Computed values

At the DFT-r2SCAN level, intermetallic Y₄Mg₅In (C2/m) shows an E_hull of 23 meV per atom, an energy of cohesion of 2.96 eV per atom, a N(E_F) of 0.61 per eV per atom, an unrenormalised electronic heat capacity coefficient of 14.3 mJ/(mol K²) and a ρ_calc of 3.73 g/cm3. According to DFT-r2SCAN, ZrAgAl (Pnma) has an E_hull of 61 meV per atom, an energy of cohesion of 4.36 eV per atom, a N(E_F) of 0.34 per eV per atom, an unrenormalised electronic heat capacity coefficient of 2.43 mJ/(mol K²) and a ρ_calc of 6.74 g/cm3. At the PBEsol+DMFT level, Ni2Au (P-3m1) shows a linear specific heat coefficient γ of 66.09 mJ/(mol K²). According to DFT-r2SCAN, intermetallic Sc₄MgFe (F-43m) has an E_hull of 100 meV per atom, an energy of cohesion of 3.70 eV per atom, a N(E_F) of 0.96 per eV per atom, an unrenormalised electronic heat capacity coefficient of 13.62 mJ/(mol K²) and a ρ_calc of 3.27 g/cm3. According to r2SCAN+rVV10, a-Se₀.₆₈As₀.₃₂ (remark: a learned potential made the glass) has a S_vib(300 K) of 5.12 k_B per atom and a zero-point energy (ZPE) of 25.7 meV per atom. At the PBEsol+DMFT level, Co2Ru4Ni6Cu3 (C2/m) shows a linear specific heat coefficient γ of 79.75 mJ/(mol K²). According to DFT-r2SCAN, Sn₂AlGa₂RhSc₃ (Amm2) has an E_hull of 60 meV per atom, an energy of cohesion of 4.42 eV per atom, a N(E_F) of 0.29 per eV per atom, an unrenormalised electronic heat capacity coefficient of 6.21 mJ/(mol K²), a ρ_calc of 6.11 g/cm3 and an E_form (SOC) of -0.717 eV per atom. According to DFT-r2SCAN, intermetallic Hf₅Sn₃ (P6₃/mcm) has an E_hull of 0.0 meV per atom, an energy of cohesion of 5.63 eV per atom, a N(E_F) of 0.45 per eV per atom, an unrenormalised electronic heat capacity coefficient of 8.56 mJ/(mol K²), a ρ_calc of 11.87 g/cm3 and an E_form (SOC) of -0.435 eV per atom. At the DFT-r2SCAN level, intermetallic TaNbSn (I4mm) shows an E_hull of 34 meV per atom, an energy of cohesion of 6.00 eV per atom, a N(E_F) of 0.39 per eV per atom, an unrenormalised electronic heat capacity coefficient of 2.73 mJ/(mol K²), a ρ_calc of 11.41 g/cm3 and an E_form (SOC) of -0.117 eV per atom. According to PBEsol+DMFT, intermetallic CrIr₃ (Pm-3m) has a linear specific heat coefficient γ of 16.224 mJ/(mol K²). At the PBEsol+DMFT level, intermetallic TiAgGa₂ (P4/mmm) (lattice parameters set to ZrAgGa₂ values) shows a linear specific heat coefficient γ of 5.628 mJ/(mol K²). At the PBEsol+DMFT level, NbTaB2 (Pmc21) shows a linear specific heat coefficient γ of 2.012 mJ/(mol K²). According to DFT-r2SCAN, YIrPdSi₂ (yttrium iridium palladium silicide) (I-4m2) has an E_hull of 59 meV per atom, an energy of cohesion of 5.95 eV per atom, a N(E_F) of 0.47 per eV per atom, an unrenormalised electronic heat capacity coefficient of 5.55 mJ/(mol K²), a ρ_calc of 8.87 g/cm3 and an E_form (SOC) of -1.010 eV per atom. According to PBEsol+DMFT, intermetallic Sc₆Ru₃Pt₂ (Immm) has a linear specific heat coefficient γ of 15.49 mJ/(mol K²). At the r2SCAN+U level, Mo₂Ca₃Si₃O₁₂ (Ia-3d) shows a C_v(50 K) of 30 J/(mol K), a C_v(100 K) of 120 J/(mol K), a C_v(200 K) of 264 J/(mol K), a C_v(298 K) of 346 J/(mol K), a C_v(600 K) of 446 J/(mol K) and a C_v(1000 K) of 478 J/(mol K). At the DFT-r2SCAN level, BaIr4As12 (Im-3) shows an E_hull of 71 meV per atom, an energy of cohesion of 4.36 eV per atom, a N(E_F) of 0.55 per eV per atom, an unrenormalised electronic heat capacity coefficient of 22.1 mJ/(mol K²), a ρ_calc of 9.28 g/cm3 and an E_form (SOC) of -0.530 eV per atom.